Calculated properties

Formula	Space group	Functional	Result
AuIn3	Pm-3n	PBEsol	cell volume V (Z = 2) 183.7 Å³
La3Co2Sn7	Cmmm	r2SCAN+rVV10	cell volume V 584.9 Å³; number of formula units Z 2